Computed values

r²SCAN+U run on TiV15O24 (P1, triclinic) finished: V/N = 10.2 Å^3/atom
r2SCAN run on TaCoNi14 (Amm2, orthorhombic) finished: V/N = 11.0 Å^3/atom